Simulation summary

| Formula | Symmetry | System | Functional | Remark | Result |
|---|---|---|---|---|---|
| SrCa2Ge4 | Immm | - | r2SCAN | - | Ge 4s electron count per atom (filled states) 1.5; DOS-weighted average of E − EF over occupied Ge 4s states -8.76 eV; Ge 4p electron count per atom (filled states) 3.4; DOS-weighted average of E − EF over occupied Ge 4p states -2.86 eV |
| Zr2WTiTe8 | P-1 | Ta substituting for Zr, 1 in 6 | optB88-vdW | - | D(E) averaged from about 0.4 eV below to about 0.4 eV above EF 0.528 states/eV per atom |
| Hf2Cr4Zn3C3 | C2/c | - | r2SCAN | - | ⟨q_Bader⟩(Hf) 1.75 e; ⟨q_Bader⟩(Cr) 0.89 e; ⟨q_Bader⟩(Zn) -0.59 e; ⟨q_Bader⟩(C) -1.76 e |
| YMgAlSe4 | Imma | Ca dopant on an Y site (Ca(Y)) | r2SCAN+rVV10 with HSE06 band edges | further charges may be stable | (0/-) charge transition level above the VBM 0.37 eV; (0/-) charge transition level below the CBM 1.03 eV |
| YNiC | P42/mmc | - | r2SCAN | - | reflectance at 450 nm 43 %; reflectance at 550 nm 45 %; reflectance at 633 nm 43 %; reflectance at 650 nm 44 % |
| CaF2 (110)/Sc (0001) interface | - | - | r2SCAN+rVV10 with HSE06 band edges | - | Schottky barrier height for electrons 2.00 eV |
| VCr2Si6 | C222 | - | r2SCAN | - | site-averaged Cr spin moment (incl. induced contributions) 0.48 μ_B |
| ordered Ba0.5Ca0.5MoO4 | I-4m2 | - | r2SCAN | - | zz component of the Ba electric-field-gradient tensor in its principal axis system 7.74 ×10²¹ V/m²; EFG asymmetry parameter η at the Ba site 0.00; Ba quadrupolar coupling magnitude 44.2 MHz; highest nuclear quadrupole resonance frequency of barium 22.1 MHz; zz component of the Ca electric-field-gradient tensor in its principal axis system 0.72 ×10²¹ V/m²; EFG asymmetry parameter η at the Ca site 0.00 |
| Na6LiAl3Ge2O12 | P1 | gap: HSE06 | the Bethe-Salpeter equation (on r2SCAN's bands, from HSE06's gap) | - | excitation energy of the lowest bright exciton (using the HSE06 band gap) 3.93 eV |
| γ-ZrNiH3 | - | hole carriers | r2SCAN + spin-orbit coupling | The undoped crystal's own electrons and holes change the coefficient by 10 μV/K or more up to 10²¹ per cm³ at 300 K, up to 10²¹ at 600 K and up to 10²¹ at 900 K, and the second set's often at heavier doping and lower temperature too. Those values hang on the overlap, and on giving electrons and holes the same relaxation time. r2SCAN can close a real gap | 300 K Seebeck coefficient when doped to 1e+18 carriers per cubic centimeter 1 μV/K; 300 K Seebeck coefficient when doped to 1e+19 carriers per cubic centimeter 1 μV/K; 300 K Seebeck coefficient when doped to 1e+20 carriers per cubic centimeter 1 μV/K; 300 K Seebeck coefficient when doped to 1e+21 carriers per cubic centimeter 1 μV/K |
| Nb2Co2GaBi | I-42d | - | r2SCAN + spin-orbit coupling | The undoped crystal's own electrons and holes change the coefficient by 10 μV/K or more up to 10¹⁹ per cm³ at 900 K, and the second set's often at heavier doping and lower temperature too. Those values hang on the gap, and on giving electrons and holes the same relaxation time. HSE06 gives these bands a gap of 1.25 eV | intrinsic Seebeck coefficient at 600 K -34 μV/K; intrinsic Seebeck coefficient at 900 K -112 μV/K |
| Sr4Rh2CuZn | P-6m2 | - | r2SCAN+rVV10 | - | energy width ΔE of the hyperbolic window 0.00 eV; average interband ε₂ between 800 and 2500 nm 24 |